First-principles data

With r2SCAN meta-GGA, we obtain for Ru₂InP [No. 59] a plasma frequency of 3.68 eV, a rms Fermi velocity of 4.25 ×10⁵ m/s, a resistivity times mean free path of 17.0 ×10⁻¹⁶ Ω m², a lowest plasma frequency of 2.85 eV, a highest plasma frequency of 4.38 eV and a resistivity times mean free path along best axis of 12.2 ×10⁻¹⁶ Ω m².
With r2SCAN meta-GGA, we obtain for CsCu₄S₃ [No. 123] a plasma frequency of 2.01 eV, a rms Fermi velocity of 2.41 ×10⁵ m/s, a resistivity times mean free path of 30.9 ×10⁻¹⁶ Ω m², a lowest plasma frequency of 0.58 eV, a highest plasma frequency of 2.42 eV and a resistivity times mean free path along best axis of 21.5 ×10⁻¹⁶ Ω m².
With r2SCAN meta-GGA, we obtain for Y₆AuZn₂ [No. 71] a plasma frequency of 1.57 eV, a rms Fermi velocity of 1.69 ×10⁵ m/s, a resistivity times mean free path of 36.8 ×10⁻¹⁶ Ω m², a lowest plasma frequency of 1.43 eV, a highest plasma frequency of 1.77 eV and a resistivity times mean free path along best axis of 30.5 ×10⁻¹⁶ Ω m².
With r2SCAN meta-GGA, we obtain for Sc₆C₂ON₂ [No. 12] a plasma frequency of 1.35 eV, a rms Fermi velocity of 2.04 ×10⁵ m/s, a resistivity times mean free path of 66.1 ×10⁻¹⁶ Ω m², a lowest plasma frequency of 1.28 eV, a highest plasma frequency of 1.46 eV and a resistivity times mean free path along best axis of 51.5 ×10⁻¹⁶ Ω m².
Calculations on HfRu₅Al₄ [No. 123] with r2SCAN meta-GGA yield a plasma frequency of 5.68 eV, a rms Fermi velocity of 4.94 ×10⁵ m/s, a resistivity times mean free path of 9.14 ×10⁻¹⁶ Ω m², a lowest plasma frequency of 4.15 eV, a highest plasma frequency of 6.31 eV and a resistivity times mean free path along best axis of 7.53 ×10⁻¹⁶ Ω m².
With r2SCAN meta-GGA, we obtain for Y₆Ni₂Cu [No. 71] a plasma frequency of 1.66 eV, a rms Fermi velocity of 1.75 ×10⁵ m/s, a resistivity times mean free path of 34.9 ×10⁻¹⁶ Ω m², a lowest plasma frequency of 1.20 eV, a highest plasma frequency of 1.87 eV and a resistivity times mean free path along best axis of 28.6 ×10⁻¹⁶ Ω m².
With r2SCAN meta-GGA, we obtain for Li₂PdPb₂ [No. 70] a plasma frequency of 5.14 eV, a rms Fermi velocity of 7.71 ×10⁵ m/s, a resistivity times mean free path of 14.8 ×10⁻¹⁶ Ω m², a lowest plasma frequency of 4.63 eV, a highest plasma frequency of 5.38 eV and a resistivity times mean free path along best axis of 13.5 ×10⁻¹⁶ Ω m².
With r2SCAN meta-GGA, we obtain for Mg₂Ag₄ZnGa₂ [No. 12] a plasma frequency of 6.45 eV, a rms Fermi velocity of 10.3 ×10⁵ m/s, a resistivity times mean free path of 13.1 ×10⁻¹⁶ Ω m², a lowest plasma frequency of 6.15 eV, a highest plasma frequency of 6.71 eV and a resistivity times mean free path along best axis of 11.8 ×10⁻¹⁶ Ω m².
With r2SCAN meta-GGA, we obtain for WMoRh4 [C2/m] a plasma frequency of 6.15 eV, a rms Fermi velocity of 4.44 ×10⁵ m/s, a resistivity times mean free path of 6.75 ×10⁻¹⁶ Ω m², a lowest plasma frequency of 4.46 eV, a highest plasma frequency of 7.63 eV and a resistivity times mean free path along best axis of 4.68 ×10⁻¹⁶ Ω m².
Calculations on Pd₃Pt₂In₂ [No. 12] with r2SCAN meta-GGA yield a plasma frequency of 5.20 eV, a rms Fermi velocity of 6.49 ×10⁵ m/s, a resistivity times mean free path of 12.8 ×10⁻¹⁶ Ω m², a lowest plasma frequency of 4.40 eV, a highest plasma frequency of 6.07 eV and a resistivity times mean free path along best axis of 9.99 ×10⁻¹⁶ Ω m².
With r2SCAN meta-GGA, we obtain for Ca₃LaB₂₄ [No. 65] a plasma frequency of 3.09 eV, a rms Fermi velocity of 8.34 ×10⁵ m/s, a resistivity times mean free path of 43.5 ×10⁻¹⁶ Ω m², a lowest plasma frequency of 2.33 eV, a highest plasma frequency of 3.43 eV and a resistivity times mean free path along best axis of 35.2 ×10⁻¹⁶ Ω m².
With r2SCAN+rVV10, we obtain for La₈PdAs₃Te₄ [No. 166] a plasma frequency of 1.92 eV, a rms Fermi velocity of 3.14 ×10⁵ m/s, a resistivity times mean free path of 48.3 ×10⁻¹⁶ Ω m², a lowest plasma frequency of 1.86 eV, a highest plasma frequency of 2.02 eV and a resistivity times mean free path along best axis of 43.3 ×10⁻¹⁶ Ω m².
Calculations on BaRuInGa₂ [No. 123] with r2SCAN meta-GGA yield a plasma frequency of 2.91 eV, a rms Fermi velocity of 3.82 ×10⁵ m/s, a resistivity times mean free path of 23.7 ×10⁻¹⁶ Ω m², a lowest plasma frequency of 2.40 eV, a highest plasma frequency of 3.14 eV and a resistivity times mean free path along best axis of 19.7 ×10⁻¹⁶ Ω m².
Calculations on rock-salt LuS [Fm-3m] with r2SCAN meta-GGA yield a plasma frequency of 7.42 eV, a rms Fermi velocity of 9.91 ×10⁵ m/s and a resistivity times mean free path of 9.31 ×10⁻¹⁶ Ω m².
With r2SCAN meta-GGA, we obtain for MgNi₂Si [No. 62] a plasma frequency of 3.58 eV, a rms Fermi velocity of 4.24 ×10⁵ m/s, a resistivity times mean free path of 17.1 ×10⁻¹⁶ Ω m², a lowest plasma frequency of 2.82 eV, a highest plasma frequency of 4.05 eV and a resistivity times mean free path along best axis of 13.8 ×10⁻¹⁶ Ω m².
With r2SCAN meta-GGA, we obtain for TiAgIn [No. 63] a plasma frequency of 2.28 eV, a rms Fermi velocity of 3.22 ×10⁵ m/s, a resistivity times mean free path of 32.6 ×10⁻¹⁶ Ω m², a lowest plasma frequency of 1.81 eV, a highest plasma frequency of 2.73 eV and a resistivity times mean free path along best axis of 24.3 ×10⁻¹⁶ Ω m².
With r2SCAN+rVV10, we obtain for Nb3Se4S2 [P3m1] a plasma frequency of 1.46 eV, a rms Fermi velocity of 2.10 ×10⁵ m/s, a resistivity times mean free path of 59.2 ×10⁻¹⁶ Ω m², a lowest plasma frequency of 0.98 eV, a highest plasma frequency of 1.65 eV and a resistivity times mean free path along best axis of 46.5 ×10⁻¹⁶ Ω m².
Calculations on Ba3AgBi2O9 [P-3m1] with r2SCAN meta-GGA yield a plasma frequency of 2.52 eV, a rms Fermi velocity of 3.62 ×10⁵ m/s, a resistivity times mean free path of 31.5 ×10⁻¹⁶ Ω m², a lowest plasma frequency of 1.97 eV, a highest plasma frequency of 2.75 eV and a resistivity times mean free path along best axis of 26.5 ×10⁻¹⁶ Ω m².
Calculations on VCr6Mn2 [C2/m] with r2SCAN meta-GGA yield a plasma frequency of 2.24 eV, a rms Fermi velocity of 1.97 ×10⁵ m/s, a resistivity times mean free path of 23.0 ×10⁻¹⁶ Ω m², a lowest plasma frequency of 1.61 eV, a highest plasma frequency of 2.53 eV and a resistivity times mean free path along best axis of 16.5 ×10⁻¹⁶ Ω m².
With r2SCAN meta-GGA, we obtain for Nb₂Mn₃Ni [No. 194] a plasma frequency of 1.92 eV, a rms Fermi velocity of 1.47 ×10⁵ m/s, a resistivity times mean free path of 21.7 ×10⁻¹⁶ Ω m², a lowest plasma frequency of 1.78 eV, a highest plasma frequency of 2.16 eV and a resistivity times mean free path along best axis of 17.2 ×10⁻¹⁶ Ω m².
With r2SCAN meta-GGA, we obtain for ordered Ga₀.₈₁₂₅Al₀.₁₈₇₅ [No. 1] a plasma frequency of 7.78 eV, a rms Fermi velocity of 10.9 ×10⁵ m/s, a resistivity times mean free path of 9.51 ×10⁻¹⁶ Ω m², a lowest plasma frequency of 7.45 eV, a highest plasma frequency of 8.16 eV and a resistivity times mean free path along best axis of 8.90 ×10⁻¹⁶ Ω m².
With r2SCAN+rVV10, we obtain for Cs₃Pu₂ZrSe₆ [No. 12] a plasma frequency of 0.64 eV, a rms Fermi velocity of 1.04 ×10⁵ m/s, a resistivity times mean free path of 159 ×10⁻¹⁶ Ω m², a lowest plasma frequency of 0.40 eV, a highest plasma frequency of 0.77 eV and a resistivity times mean free path along best axis of 114 ×10⁻¹⁶ Ω m².
With r2SCAN meta-GGA, we obtain for MgZrAu [No. 194] a plasma frequency of 3.96 eV, a rms Fermi velocity of 4.51 ×10⁵ m/s, a resistivity times mean free path of 15.5 ×10⁻¹⁶ Ω m², a lowest plasma frequency of 3.27 eV, a highest plasma frequency of 5.07 eV and a resistivity times mean free path along best axis of 10.5 ×10⁻¹⁶ Ω m².
With r2SCAN meta-GGA, we obtain for YMg₂CuAu₄ [No. 166] a plasma frequency of 5.49 eV, a rms Fermi velocity of 7.59 ×10⁵ m/s, a resistivity times mean free path of 13.1 ×10⁻¹⁶ Ω m², a lowest plasma frequency of 4.52 eV, a highest plasma frequency of 5.92 eV and a resistivity times mean free path along best axis of 11.5 ×10⁻¹⁶ Ω m².
Calculations on MnCo₅Ga₂ [No. 139] with r2SCAN meta-GGA yield a plasma frequency of 4.91 eV, a rms Fermi velocity of 6.35 ×10⁵ m/s, a resistivity times mean free path of 13.6 ×10⁻¹⁶ Ω m², a lowest plasma frequency of 4.69 eV, a highest plasma frequency of 5.02 eV and a resistivity times mean free path along best axis of 12.9 ×10⁻¹⁶ Ω m².
With r2SCAN meta-GGA, we obtain for BaMgPdZn₂ [No. 44] a plasma frequency of 4.71 eV, a rms Fermi velocity of 6.43 ×10⁵ m/s, a resistivity times mean free path of 15.6 ×10⁻¹⁶ Ω m², a lowest plasma frequency of 4.13 eV, a highest plasma frequency of 5.08 eV and a resistivity times mean free path along best axis of 13.4 ×10⁻¹⁶ Ω m².
Calculations on BaMg₉Au₃ [No. 12] with r2SCAN meta-GGA yield a plasma frequency of 4.02 eV, a rms Fermi velocity of 5.43 ×10⁵ m/s, a resistivity times mean free path of 18.1 ×10⁻¹⁶ Ω m², a lowest plasma frequency of 3.70 eV, a highest plasma frequency of 4.43 eV and a resistivity times mean free path along best axis of 15.7 ×10⁻¹⁶ Ω m².
Calculations on Sr₂Pt₂Ga₃Sn [No. 8] with r2SCAN meta-GGA yield a plasma frequency of 4.19 eV, a rms Fermi velocity of 6.10 ×10⁵ m/s, a resistivity times mean free path of 18.2 ×10⁻¹⁶ Ω m², a lowest plasma frequency of 3.54 eV, a highest plasma frequency of 5.13 eV and a resistivity times mean free path along best axis of 13.0 ×10⁻¹⁶ Ω m².
Calculations on Sc4C2P [Cmcm] with r2SCAN meta-GGA yield a plasma frequency of 1.16 eV, a rms Fermi velocity of 2.18 ×10⁵ m/s, a resistivity times mean free path of 95.8 ×10⁻¹⁶ Ω m², a lowest plasma frequency of 0.27 eV, a highest plasma frequency of 1.44 eV and a resistivity times mean free path along best axis of 58.6 ×10⁻¹⁶ Ω m².
Calculations on SrAg4P2 [R-3m] with r2SCAN meta-GGA yield a plasma frequency of 1.17 eV, a rms Fermi velocity of 3.83 ×10⁵ m/s, a resistivity times mean free path of 146 ×10⁻¹⁶ Ω m², a lowest plasma frequency of 1.11 eV, a highest plasma frequency of 1.21 eV and a resistivity times mean free path along best axis of 131 ×10⁻¹⁶ Ω m².
Calculations on Mn₂GaC [No. 160] with r2SCAN meta-GGA yield a plasma frequency of 2.76 eV, a rms Fermi velocity of 2.80 ×10⁵ m/s, a resistivity times mean free path of 20.0 ×10⁻¹⁶ Ω m², a lowest plasma frequency of 2.28 eV, a highest plasma frequency of 2.97 eV and a resistivity times mean free path along best axis of 19.2 ×10⁻¹⁶ Ω m².
With r2SCAN+rVV10, we obtain for SrAm2Se4 [I-42d] a plasma frequency of 0.87 eV, a rms Fermi velocity of 1.09 ×10⁵ m/s, a resistivity times mean free path of 80.6 ×10⁻¹⁶ Ω m², a lowest plasma frequency of 0.74 eV, a highest plasma frequency of 0.93 eV and a resistivity times mean free path along best axis of 72.7 ×10⁻¹⁶ Ω m².